{"compound": "Y2Sc3N5", "space_group": "R-3m", "method": "PBEsol", "volume of the unit cell (hexagonal axes) [Å³]": 372.4, "number of atoms in the cell": 30, "volume per atom [Å³]": 12.41}
{"compound": "Pb7O4(BO3)Br3", "space_group": "C2/c, no. 15", "method": "MS2", "volume of the unit cell (Z = 8) [Å³]": 3069, "volume per atom [Å³]": 21.31}
{"compound": "InAlBSb3", "space_group": "Pmn21", "method": "PBEsol", "volume of the unit cell (Z = 2) [Å³]": 317.8}
{"compound": "Ta2Nb5C7", "space_group": "C2/m, no. 12", "method": "PBE", "volume of the unit cell [Å³]": 313.1, "number of formula units Z": 2, "volume per atom [Å³]": 11.18}
{"compound": "DyAgO2", "space_group": "R-3m, no. 166", "method": "r2SCAN", "volume of the unit cell (hexagonal axes) [Å³]": 197.5, "number of formula units Z": 3}
{"compound": "TiZr4O10", "space_group": "I4/mmm, no. 139", "method": "PBEsol", "volume of the unit cell [Å³]": 315.6, "number of formula units Z": 2}
{"compound": "Nb3WMo4", "space_group": "P4/mmm", "method": "LDA", "volume of the unit cell (Z = 1) [Å³]": 126.8, "volume per atom [Å³]": 15.85}
{"compound": "Hf2ZrAu", "space_group": "P42/mmc, no. 131", "method": "r2SCAN", "volume of the unit cell (8 atoms) [Å³]": 163.1}
{"compound": "Ge2As2S7", "space_group": "P21/c, no. 14", "method": "r2SCAN", "volume of the unit cell (44 atoms) [Å³]": 1265, "volume per atom [Å³]": 28.75}
{"compound": "HfTa3Nb2N6", "space_group": "P3m1, no. 156", "method": "PBEsol", "volume of the unit cell [Å³]": 127.6, "number of formula units Z": 1}
{"compound": "HfTa3B8", "space_group": "P6/mmm", "method": "PET-OMAD-S (machine-learned potential)", "volume of the unit cell (Z = 1) [Å³]": 110.1}
{"compound": "NbCo5", "space_group": "Cmmm, no. 65", "method": "r2SCAN", "volume of the unit cell [Å³]": 140.3, "number of atoms in the cell": 12}